At the hybrid DFT (HSE06) level, Te on the Cd site (Te_Cd) in ordered Cd0.5Zn0.5Te (space group R3m, No. 160) (remark: further charges may be stable) shows a transition level above valence band (+2/+1) of 0.19 eV, a transition level below conduction band (+2/+1) of 1.50 eV, a transition level above valence band (+1/0) of 0.50 eV, a transition level below conduction band (+1/0) of 1.19 eV, a transition level above valence band (0/-2) of 1.27 eV and a transition level below conduction band (0/-2) of 0.42 eV.

At the DFT (PBEsol) level, YZrPb (space group P4/nmm, No. 129) shows a lowest optical phonon at the zone centre (negative if imaginary) of 60.47 cm⁻¹.

According to r2SCAN with HSE06 band edges, Nb5Si3 on Si(001), with segregated Sb (remark: this method failed its lab check) has an electron barrier of 0.36 eV and a hole barrier of 0.76 eV.

According to AM05, ordered Mg0.5Hg0.5Te (space group I-42d, No. 122) has an energy of formation of -0.5 eV per atom.

According to r2SCAN+rVV10, the 121Sb Mössbauer spectrum of Tl3HoSb2S6 (space group C2/m) has an isomer shift against InSb (Sb) of -8.54 mm/s, a quadrupole coupling (Sb) of 0.34 mm/s, a field gradient Vzz (Sb) of -0.78 ×10²¹ V/m² and a field gradient's asymmetry (Sb) of 0.11.

According to r2SCAN shifted to the HSE06 gap, CaZnAsF (space group P4/nmm, No. 129) has a theoretical onset above band gap of 0.86 eV, an onset of direct absorption at 10 per μm of 3.27 eV, a direct absorption at 589 nm of 0.044 per μm and an efficiency of an ideal solar cell 0.5 μm thick by direct absorption of 5.4 %.

According to DFT (r2SCAN), Tb3CuSnS7 (space group P63, No. 173) (calculated at 300 K) has a lattice thermal conductivity (a) of 1.0 W/(m K), a lattice thermal conductivity (b) of 1.0 W/(m K) and a lattice thermal conductivity (c) of 1.3 W/(m K).

At the DFT-LDA level, SiBiSe3 (space group P-31m) shows a lowest optical phonon at the zone centre (negative if imaginary) of 26.86 cm⁻¹.

At the r2SCAN with HSE06 band edges level, an O substitutional on N (O_N) in Mg2VN3 (space group Cmc21, No. 36) (site 8b, x/a = 0.15, y/b = 0.18, z/c = 0.58) (remark: further charges may be stable) shows a transition level above valence band (+1/0) of 2.29 eV and a transition level below conduction band (+1/0) of 0.77 eV.

According to DFT (r2SCAN), Cu2AuGa (space group P4/mmm, No. 123) has an interband ε2 (3 eV) of 8.9 and an interband ε2 (5 eV) of 5.9.

At the a dielectric-dependent hybrid with spin–orbit coupling level, a β-Ga2O3/β-AlInxGa1−xO3 (x = 0.5) heterostructure, (001) orientation, at the in-plane lattice constant of β-Al1.25In0.25Ga0.5O3 (remark: this method failed a lab check: barrier for holes) shows a hole barrier from the first layer into the second of -0.125 eV.

At the DFT (r2SCAN) level, NiFe2S4 (space group Fd-3m, No. 227) shows a shear modulus of 57.1 GPa, a Young's modulus of 146 GPa, a Poisson ratio of 0.28, a density of 4.75 g/cm³, a hydrostatic bulk modulus of 108 GPa and a universal anisotropy index of 0.02.

According to DFT (PBEsol), CrGeSTe (space group R-3m, No. 166) has an energy of formation of -0.1 eV per atom.

According to DFT (r2SCAN), Na5OsO6 (space group C2/m) (at 300 K) has a lattice thermal conductivity of 2.6 W/(m K), an isotopically pure lattice thermal conductivity of 2.7 W/(m K), a lattice thermal conductivity in 100 nm grains of 2.2 W/(m K), a lattice thermal diffusivity of 0.93 mm²/s, an isochoric heat capacity of 2.84 MJ/(m³ K) and a heat capacity weighted anharmonic linewidth percent of frequency of 4.0.

According to DFT (r2SCAN), AgGa8 (space group I4/mmm, No. 139) has a nearest neighbours (Ag–Ga) of 2.90 Å and a nearest neighbours (Ga–Ga) of 2.90 Å.

At the r2SCAN with spin–orbit coupling level, Ra3In2MoO9 (space group P-3m1, No. 164) shows a valence spin splitting of 0.00 meV, a valence spin splitting coefficient α of 0.00 eV Å, a conduction spin splitting of 0.00 meV and a conduction spin splitting coefficient α of 0.00 eV Å.